First-principles data

r2SCAN meta-GGA predicts that Na2PtO3 (Fddd, #70) (at 300 kelvin) has a cubic anharmonicity of the forces at classical thermal amplitudes as a percentage of the harmonic term of 16, a four-phonon percentage of the total scattering rate of heat-carrying phonons of 8 and a coherences' conductivity κ_C as a percentage of total lattice thermal conductivity of 4.